Computed values

AgCuGa2Te2Se2 (C2, no. 5)
functional: r2SCAN+rVV10
field gradient Vzz (Te): -27.6 ×10²¹ V/m²
field gradient's asymmetry (Te): 0.88
field gradient Vzz (Se): -18.8 ×10²¹ V/m²
field gradient's asymmetry (Se): 0.64

Zr6Cu16Al7 (Fm-3m)
functional: r2SCAN
field gradient Vzz (Zr): 7.35 ×10²¹ V/m²
field gradient's asymmetry (Zr): 0.00
quadrupole coupling size (Zr): 31.3 MHz
highest NQR line (Zr): 9.38 MHz

TlGaTeO6 (P-31c)
functional: r2SCAN
field gradient Vzz (Tl): -3.01 ×10²¹ V/m²
field gradient's asymmetry (Tl): 0.00
field gradient Vzz (Ga): 2.23 ×10²¹ V/m²
field gradient's asymmetry (Ga): 0.00
quadrupole coupling size (Ga): 9.23 MHz
highest NQR line (Ga): 4.62 MHz

Ga2GeV12S24 (Imm2, no. 44)
functional: r2SCAN
field gradient Vzz (Ga): -1.02 ×10²¹ V/m²
field gradient's asymmetry (Ga): 0.58
quadrupole coupling size (Ga): 4.21 MHz
highest NQR line (Ga): 2.22 MHz
field gradient Vzz (Ge): 1.33 ×10²¹ V/m²
field gradient's asymmetry (Ge): 0.13